Calculations on monoclinic Ti2KF7 (P2/m) with r2SCAN+U yield a cell volume per atom of 13.3 A^3/atom.
Calculations on La2Ni5Pt5 (Pmmm) with DFT (r2SCAN) yield a ΔH_f of -0.58 eV per atom.
Calculations on the (111) surface of NiCuP6 (Pn-3) (no spin) with DFT (r2SCAN) yield a surface energy per unit area of 0.82 J m⁻².
Calculations on orthorhombic Sr4SbNTe (Cmcm) (at 600 K) with r2SCAN+rVV10 yield a heat-carrier mean free path (median) of 11 nm, a median velocity of the phonons responsible for heat conduction of 2.1 km s⁻¹ and a thermal-conductivity-weighted median phonon lifetime of 4.9 ps.
With DFT (r2SCAN), we obtain for orthorhombic PtPdNiMn (Pmmm) a Mn-3d N(E_F) per eV per Mn atom of 0.27, a Ni-3d N(E_F) per eV per Ni atom of 0.80, a Pd-4d N(E_F) per eV per Pd atom of 0.30 and a Pt-5d N(E_F) per eV per Pt atom of 0.39.
With r2SCAN+rVV10, we obtain for non-crystalline Ge-Se-Sb (37 at.% Se and 25 at.% Sb, balance Ge) (remark: a learned potential made the glass; this method failed its lab check; its conductivities tend to be low) a k_AF (T = 600 K) of 0.183 W/m-K.
Calculations on Al2MgO4 spinel (Fd-3m) (-1.2% uniaxial strain along [111]) with RS-DDH yield a calculated min. direct gap of 8.796 eV.
With DFT (LDA), we obtain for cubic InNi4BaO7 (F-43m) (spins parallel) (remark: doubtful) a cell volume per atom of 12.0 A^3/atom.
With DFT (r2SCAN), we obtain for tetragonal AuNaCs (I4/mmm) a λ at the reflectance dip of 560 nm and a reflectivity at the dip wavelength of 7 %.
Calculations on NaSrP (P-62m) with r2SCAN+rVV10 yield an ε_s of 15.3.
Calculations on monoclinic Pt4Ni3B2 (C2/m) with DFT (r2SCAN) yield an unscreened Drude plasma energy of 4.60 eV, a smallest principal Drude plasma energy ħω_p of 4.03 eV, a lowest plasmon excitation energy of 23.84 eV, a −ε′/ε″ (633 nm) of 0.46, an α_s (opaque sample) of 34 % and a luminous transmittance T_lum for a 10 nm thin film of 24 %.
Calculations on triclinic VPdCaO5 (P-1) with DFT (r2SCAN) yield an average on-site harmonic force constant for calcium of 93 N/m, an average on-site harmonic force constant for palladium of 368 N/m, an average on-site harmonic force constant for vanadium of 750 N/m and an average on-site harmonic force constant for oxygen of 224 N/m.
With r2SCAN+rVV10, we obtain for Cu2Mg3(AsO4)3 (C2/c) a shear modulus of 50 GPa and an E of 132 GPa.
Calculations on orthorhombic MnBiSe2Br (Pnma) with r2SCAN+rVV10 yield a convex hull distance ΔE_hull of 0.0 meV/atom, a cohesive energy (E_coh) of 3.36 eV per atom, a ρ of 6.53 g cm⁻³ and a ΔH_f (incl. SOC) of -0.732 eV per atom.
Calculations on interstitial O in scheelite-type SrMoO4 (I41/a) (in the growth that favours it most) with r2SCAN with HSE06 band edges (remark: further charges may be stable) yield a formation energy (charge 0, Fermi level at VBM) of 2.55 eV, a formation energy (charge -1, Fermi level at VBM) of 5.77 eV and a formation energy (charge -2, Fermi level at VBM) of 9.22 eV.
Calculations on 1L-antimonene supported on Mg (0001) with r2SCAN+rVV10 yield an energy per unit area to separate the interface into unrelaxed slabs of 0.469 J m⁻², an interface distance d of 2.794 angstrom, a WF of the contact of 3.926 eV and a vacuum level shift on adding the 2D layer of 0.232 eV.